{"formula": "ScTiW2B6", "sg": "Amm2", "xc": "r²SCAN", "net magnetic moment [μB per formula unit]": 0.00}
{"formula": "Sc4VP5", "sg": "Immm", "xc": "GGA-PBEsol", "remark": "another spin order may be lower", "magnetic moment per formula unit [μB]": 1.15}